Within DFT (PBEsol), Sc5Mg3Rh2Cd2 (F-43m) is found to have a magnetic moment per atom of 0.00 μ_B/atom.
Within DFT (r2SCAN), CaZn(SeCN)₄ (P1) is found to have a magnetic moment per atom of 0.00 μ_B/atom.